- (10-13)-oriented Hf2SnN MAX phase surface in P6_3/mmc: r2SCAN work function 3.94 eV
- (001)-oriented tetragonal Zr4CoP surface in P4/mcc, terminated by CoP over 4 Zr: r2SCAN work function 4.17 eV
- (110)-oriented tetragonal Pd2NbAl surface in P4/mmm: r2SCAN work function 4.43 eV
- (101)-oriented tetragonal Ho2Au2Sn surface in P4_2/mnm, terminated by HoAu over Sn: r2SCAN work function 3.66 eV
- (101)-oriented tetragonal PtCd surface in P4/mmm: r2SCAN work function 4.68 eV
- (11-3)-oriented monoclinic Ti4V3 surface in P2_1/m: r2SCAN work function 4.26 eV
- (110)-oriented orthorhombic NbPt surface in Pmmn: r2SCAN work function 4.71 eV
- (010)-oriented orthorhombic AuCu4 surface in Immm, 3.5 Å thick layer: r2SCAN (remark: doubtful) work function 4.51 eV